Computed values

Compound & Theory & Result \\
\hline
TaB$_{2}$(0001)/Cu$_{3}$VSe$_{4}$(110) interface & r²SCAN+rVV10 & shortest interfacial contact distance 2.50 Å; dipole potential step across the interface -0.75 eV \\
Pt(110)/CoSb$_{3}$(110) interface & r²SCAN+rVV10 & shortest interfacial contact distance 2.46 Å \\
Mo$_{2}$C(101)/BaSiF$_{6}$(11$\bar{2}$0) interface & r²SCAN+rVV10 & shortest interfacial contact distance 2.30 Å; dipole potential step across the interface 0.581 eV \\
P43212 SiO2(100) on R3m MoS2(0001) & r²SCAN+rVV10 & shortest interfacial contact distance 2.25 Å \\
Pa-3 PdAs2(100) on R-3m CuCrO2(1-102) & r²SCAN+rVV10 & shortest interfacial contact distance 2.53 Å; dipole potential step across the interface 0.60 eV \\
Zr(10$\bar{1}$0)/Ag$_{2}$BaSnS$_{4}$(010) interface & r²SCAN+rVV10 & shortest interfacial contact distance 2.47 Å; dipole potential step across the interface -0.84 eV \\
InN(0001)B/V$_{2}$O$_{5}$(001) interface, coincidence cell 2 & r²SCAN+rVV10 & shortest interfacial contact distance 2.23 Å \\
Pd(100)/Al$_{6}$Ge$_{5}$(11$\bar{2}$0) interface & r²SCAN+rVV10 & shortest interfacial contact distance 2.41 Å; dipole potential step across the interface 0.455 eV \\
NdS(100)/Ta$_{3}$N$_{5}$(001) interface & r²SCAN+rVV10 & shortest interfacial contact distance 2.35 Å; dipole potential step across the interface -0.67 eV \\
NbSe$_{3}$(001)/BaSnO$_{3}$(110) interface & r²SCAN+rVV10 & shortest interfacial contact distance 1.99 Å; dipole potential step across the interface 0.0614 eV \\
Sr$_{2}$In$_{2}$O$_{5}$(100)/SiGe(110) interface & r²SCAN+rVV10 & shortest interfacial contact distance 1.63 Å \\
P4/mmm TaRu(110) on Cm AlGa3N4(010) [wurtzite (11-20)] & r²SCAN+rVV10 & shortest interfacial contact distance 1.93 Å; dipole potential step across the interface 0.41 eV \\
Th(111)/HfS$_{2}$(0001) interface & r²SCAN+rVV10 & shortest interfacial contact distance 2.89 Å; dipole potential step across the interface -1.64 eV \\
ZrSi$_{2}$(001)/SrMg$_{2}$Sb$_{2}$(10$\bar{1}$1) interface & r²SCAN+rVV10 & shortest interfacial contact distance 2.67 Å; dipole potential step across the interface 0.71 eV \\
HfN(100)/CdTe(110) interface & r²SCAN+rVV10 & shortest interfacial contact distance 2.89 Å; dipole potential step across the interface -2.68 eV \\
Ag(111)/Ca$_{2}$Ge(100) interface & r²SCAN+rVV10 & shortest interfacial contact distance 2.69 Å; dipole potential step across the interface 2.28 eV \\